Calculated properties

formula	space group	method	result
CaVSi₂O₆	C2/c	r2SCAN+U	net spin moment 0.0 Bohr magnetons per atom
silver mercury sulfide (AgHgS)	C2/m	r2SCAN+rVV10 shifted to the HSE06 gap	calculated absorption onset energy minus bandgap 0.20 eV; optical absorption edge at 10 μm⁻¹ (direct transitions only) 2.56 eV; absorption coefficient at 589 nm from direct transitions 2.1 per μm; ideal solar cell efficiency for a 0.5 μm thick absorber with direct absorption only 20.6 %